compound; space group; system; functional; remark; result; measured
Hf5TiRh8In2; P2/m; (100) in-plane biaxial strain of -2.4%; PBEsol; -; V/N 16 Å³/atom; -
Cu2CdSnSe3S; Cm; F(S) center, Δμ at the growth limit of lowest defect ΔH_f; r2SCAN with HSE06 band edges; -; "formation energy E_f of the defect with charge +1 for a Fermi level at the top of the valence band 0.61 eV; formation energy E_f of the defect with charge 0 for a Fermi level at the top of the valence band 1.34 eV; formation energy E_f of the defect with charge -1 for a Fermi level at the top of the valence band 2.18 eV"; -
Y3ZnN; Pnma; -; r2SCAN; -; "ρ 5.41 g cm⁻³; energy relative to competing phases -30 meV/atom; atomization energy per atom 4.70 eV atom⁻¹; DOS(E_F) 0.10 per eV per atom"; -
NiCoCl4; P2/m; -; r2SCAN+U+rVV10; -; "average Bader charge of Ni 1.17 e; average Bader charge of Co 1.26 e; average Bader charge of Cl -0.61 e"; -
ZrTiO4; P2/c; Ti on Zr's site, in the growth that favours it most; r2SCAN with HSE06 band edges; -; formation energy E_f of the defect with charge -1 for a Fermi level at the top of the valence band 4.71 eV; -
marcasite-type OsP2; -; geometry optimized with r2SCAN; G0W0@HSE06; -; calculated minimum direct band gap 1.68 eV; -
KCdMnCl6; C2/c; -; r2SCAN+U+rVV10; -; "main component V_zz of the EFG tensor at K -1.18 ×10²¹ V/m²; η of the EFG at K 0.37; magnitude of the K quadrupole coupling constant 1.72 MHz; highest K NQR frequency 0.881 MHz; main component V_zz of the EFG tensor at Cd 6.36 ×10²¹ V/m²; η of the EFG at Cd 0.68"; -
Ni2Ge3O8; C2/m; temp. 300 K; r2SCAN+U; -; "lattice thermal conductivity κ_L in the a direction 14 W m⁻¹ K⁻¹; κ_L along b 19 W m⁻¹ K⁻¹; c-axis lattice thermal conductivity 23 W m⁻¹ K⁻¹"; -
Sc3AsS2; P-3m1; -; r2SCAN; -; "ρ 4.07 g cm⁻³; energy relative to competing phases 14 meV/atom; DOS(E_F) 0.45 per eV per atom"; -
EuCo5; Cmcm; (110) surface plane; RPBE; -; E_ad of N using RPBE -0.65 eV; -
K2NaMnCl6; I4/m; -; r2SCAN+U+rVV10; -; "conduction-band effective mass parallel to the ab plane 6.7 m0; electron effective mass m_e* along the c direction 18 m0"; -
CH2ClF; P21; -; r2SCAN+rVV10 shifted to the HSE06 gap; -; "refractive index at 589 nm in a direction 43° from the a axis 1.50; index of refraction along b at a wavelength of 589 nm 1.51; principal refractive index at 589 nm (axis inclined 24° to c) 1.66"; -
NaNbSe2; P63/mmc; n-type carriers; r2SCAN with spin–orbit coupling; The undoped crystal's own electrons and holes change the coefficient by 10 μV/K or more up to 10¹⁸ per cm³ at 600 K and up to 10¹⁹ at 900 K, and the second set's often at heavier doping and lower temperature too. Those values hang on the gap, and on giving electrons and holes the same relaxation time. r2SCAN usually makes a gap too narrow. HSE06 gives these bands a gap of 0.97 eV; "thermoelectric power (TEP) at 900 K with doping of 1e+19 per cubic centimetre -479 μV K⁻¹; thermoelectric power (TEP) at 900 K with doping of 1e+20 per cubic centimetre -342 μV K⁻¹; thermoelectric power (TEP) at 900 K with doping of 1e+21 per cubic centimetre -154 μV K⁻¹"; -
BaNbO(IO3)5; Cc; -; HSE06; -; calculated bandgap 4.3 eV; band gap 3.64 eV
GdZnAsO; P4/nmm; temp. 300 K; r2SCAN; -; "cubic anharmonic force as a percentage of the harmonic force at classical thermal displacements 18; percent of heat-carrying phonon scattering due to four-phonon processes 8; percentage contribution of tunneling to thermal conductivity 2"; -
α-Al(100) on top of tetragonal HfO2(001); -; -; r2SCAN+rVV10; this method failed a lab check: work of separation; ideal work of separation 1.08 J/m2; -
Zr6Zn2In; Immm; -; r2SCAN; -; "Zr 4d electron count per atom (filled states) 3.2; centroid of the occupied Zr 4d PDOS (E_F = 0) -1.30 eV; Zn 3d electron count per atom (filled states) 9.9; centroid of the occupied Zn 3d PDOS (E_F = 0) -7.14 eV; In 5s electron count per atom (filled states) 1.2; centroid of the occupied In 5s PDOS (E_F = 0) -6.01 eV"; -
KAg2BiCl6; R3; -; r2SCAN+rVV10 shifted to the HSE06 gap; -; "threshold energy for direct absorption of 1 per micrometer 4.12 eV; calculated onset energy in excess of the band gap E_g 0.17 eV; threshold energy for direct absorption of 10 per micrometer 4.53 eV; optical absorption coefficient for vertical transitions at a wavelength of 589 nm 0.00 per μm; ideal solar cell efficiency for a 0.5 μm thick absorber with direct absorption only 0.0 %"; -
Zr5Te8; C2/m; (001) surface plane, Te-terminated, with 2 Te beneath; r2SCAN+rVV10; -; work function φ 5.2 eV; -
LaNiB3O7; Cmme; -; r2SCAN+U; -; total magnetic moment per atom 0.0 μB per atom; -
Ge6SSe3Te2; P3m1; +3% biaxial strain in the (0001) plane, other dimensions held; r2SCAN; -; "hole effective mass (harmonic mean over directions) 0.389 m0; mean in-plane stress (negative in compression) 3.277 GPa"; -
SrAgGa6; P4/mmm; (111) surface plane; r2SCAN; -; E_surf 0.8 J/m2; -
LiGdOSe; P4/nmm; -; r2SCAN; -; total magnetic moment per atom 0.0 μB per atom; -
SrMg2GaGe; I4mm; -; r2SCAN; -; "interband imaginary permittivity ε″ at 0.5 eV 9.7; interband imaginary permittivity ε″ at 0.75 eV 4.7; interband imaginary permittivity ε″ at 1 eV 8.0; interband imaginary permittivity ε″ at 1.25 eV 17; interband imaginary permittivity ε″ at 1.5 eV 25; interband imaginary permittivity ε″ at 2 eV 20"; -